DFT-r2SCAN run on Ca2ZnGa (space group P4/mmm, #123) finished: field gradient Vzz (Ca) = -0.89 ×10²¹ V/m², field gradient's asymmetry (Ca) = 0.39, quadrupole coupling size (Ca) = 0.878 MHz, highest NQR line (Ca) = 0.185 MHz, field gradient Vzz (Zn) = -1.47 ×10²¹ V/m², field gradient's asymmetry (Zn) = 0.00
DFT-r2SCAN run on Zr2CoNi3Si4 (space group P-4m2, #115) finished: electrons per atom (filled shells, Zr 4d) = 3.2, band centre from the Fermi level (filled shells, Zr 4d) = -2.66 eV, electrons per atom (filled shells, Co 3d) = 7.9, band centre from the Fermi level (filled shells, Co 3d) = -2.27 eV, electrons per atom (filled shells, Ni 3d) = 8.9, band centre from the Fermi level (filled shells, Ni 3d) = -2.90 eV
DFT-r2SCAN run on K3NpO2F5 (space group I41/a), Np 4f core level, reference: NpN without moments, in space group 225 finished: initial state part of the shift = 0.42 eV
r2SCAN with HSE06 band edges run on rhombohedral BaTiO3 (space group R3m), interstitial Ti (remark: further charges may be stable) finished: transition level above valence band (+4/+3) = 2.26 eV, transition level above valence band (+3/+2) = 3.65 eV, transition level below conduction band (+3/+2) = 0.31 eV
DFT-r2SCAN run on Y2CoNiZn (space group Imm2, #44) finished: states at the Fermi level = 0.55 per eV per atom
HSE06 with spin–orbit coupling run on HfSe3 (space group P2_1/m, #11) finished: undoped conductivity over relaxation time (600 K) = 0.0059 ×10¹⁸ per Ω m s, undoped conductivity over relaxation time (900 K) = 0.14 ×10¹⁸ per Ω m s
DFT-r2SCAN run on Cm5Tc2O12 (space group C2/m, #12) finished: distance to the next valence band of its spin = 0.02 eV
DFT-r2SCAN run on Ni2As (space group Fm-3m, #225) finished: density of states within about 0.2 eV of the Fermi level = 0.848 states/eV per atom, mean Fermi velocity = 4.458 10⁵ m/s, Drude plasma energy (mean over directions) = 6.303 eV, resistivity times mean free path, ρλ (mean over directions) = 6.403 10⁻¹⁶ Ω m²